First-principles data

According to r2SCAN meta-GGA, AlB2-type scandium diboride [P6/mmm] has a clean-limit London penetration depth (r2SCAN, with any spin-orbit correction) of 41 nm, a r2SCAN superconducting coherence length in the clean limit, including any spin-orbit correction of 6564 nm, a λ × mean-squared phonon energy from r2SCAN (SOC correction included, if any) of 1171 meV² and a logarithmic average phonon frequency ω_log of 53.6 meV. At the r2SCAN meta-GGA level, MgAl3 [Pm-3m] shows a clean-limit London penetration depth (r2SCAN, with any spin-orbit correction) of 24 nm, a r2SCAN superconducting coherence length in the clean limit, including any spin-orbit correction of 3773 nm, a λ × mean-squared phonon energy from r2SCAN (SOC correction included, if any) of 301 meV² and a logarithmic average phonon frequency ω_log of 25.1 meV. At the r2SCAN meta-GGA level, Tm3AsS2 [Immm] shows a clean-limit London penetration depth (r2SCAN, with any spin-orbit correction) of 40 nm, a r2SCAN superconducting coherence length in the clean limit, including any spin-orbit correction of 1998 nm, a λ × mean-squared phonon energy from r2SCAN (SOC correction included, if any) of 142 meV², a logarithmic average phonon frequency ω_log in r2SCAN, including any spin-orbit correction of 14.0 meV and a superconducting thermodynamic critical field Bc at T = 0 K of 3 mT.